First-principles data

1. monoclinic Sn2AuNi3Sb (Cm): MACE-MPA-0 (machine-learned potential) atomic volume 17.8 Å^3/atom
2. tetragonal LaKBr4 (P4/mmm): LDA+SOC atomic volume 31.3 Å^3/atom